[rVV10] monoclinic C₂₆H₈F₄N₄S₂ (P2₁/c), at 1.5 GPa (remark: doubtful: the gap is so narrow that the bands may be inverted): hole conductivity effective mass (directional harmonic mean) = 2.439 m₀
[PBEsol] MoPt3 (P63/mmc): ΔHf = -0.26 eV per atom
[r2SCAN+rVV10] I-4 Zr3Te(110) on Cmcm ZrSi2(010): separation work = 4.79 J m⁻², shortest nearest-neighbor distance across the interface = 2.59 Å, contact potential difference Φ(Zr₃Te) − Φ(ZrSi₂) = -1.85 eV
[r²SCAN] CoTi2Te4 (C2/m): mean Co Bader volume = 13.2 Å^3, mean Ti Bader volume = 11.4 Å^3, mean Te Bader volume = 32.6 Å^3